Computed values

| Crystal | Space group | Theory | Softest optical mode frequency at q = 0 (negative if unstable) [cm^-1] |
|---|---|---|---|
| Rb2SnZn2Te4 | C2/m | r2SCAN meta-GGA | 41.15 |
| MgScCuZn | F-43m | r2SCAN meta-GGA | 106.4 |